| formula | symmetry | method | result |
|---|---|---|---|
| HgK2Br2Cl2 | #55 | r2SCAN+rVV10 | electron mass (along c) 0.41 m_e; electron mass (along b) 0.53 m_e; electron mass (along a) 0.62 m_e |
| LiLa2TcO6 (lithium lanthanum technetium oxide) | #14 | r²SCAN | electron mass (along c) 1.9 m_e; electron mass (normal to the bc plane) 5.2 m_e; electron mass (along b) 8.0 m_e |
| DyTa7O19 (dysprosium tantalum oxide) | #188 | r²SCAN | electron mass (in the ab plane) 6.7 m_e; electron mass (along c) 1.4 m_e |
| RbK2TbP2O8 | #164 | r²SCAN | electron mass (in the ab plane) 0.50 m_e; electron mass (along c) 0.48 m_e |
| C28H22N4O2 | #2 | r2SCAN+rVV10 | electron mass (at 21° from [111]) 3.3 m_e; electron mass (at 29° from [1−1−1]) 8.8 m_e |
| K3Ce2YSe6 | C2/m | r2SCAN+rVV10 | electron mass (at 4° from a) 8.4 m_e; electron mass (along b) 8.9 m_e; electron mass (at 4° from the normal to the ab plane) 13 m_e |
| NaTlMg2Cl8 (sodium thallium magnesium chloride) | #10 | r²SCAN | electron mass (at 5° from [10−1]) 0.69 m_e; electron mass (along b) 0.93 m_e; electron mass (at 8° from [101]) 0.99 m_e |
| CuZnO(AsO4) | Pnnm | r²SCAN | electron mass (along a) 5.0 m_e; electron mass (along c) 5.9 m_e; electron mass (along b) 31 m_e |